beta-mercuric iodide
functional: r2SCAN+D3(BJ)
frequency of the lowest Γ-point optical mode (negative values denote imaginary frequencies): 11.55 cm^-1

Hf5Ge3 on GaN(000-1)
functional: r²SCAN
interfacial energy γ: 0.98 J/m^2